Calculated properties

According to r²SCAN+rVV10, monoclinic CaBi₄O₉ (calcium bismuth oxide) [P2/c, monoclinic] has a max. AOFM for longitudinal acoustic waves of 10.72 10⁻¹⁵ s³/kg, a maximum n⁷p²/(ρv) for Brillouin scattering of 434 10⁻⁹ m² s/kg, a mean refractive index change per unit pressure of 2.87 10⁻³ per GPa and a maximum stress-optic coefficient of 8.05 per TPa.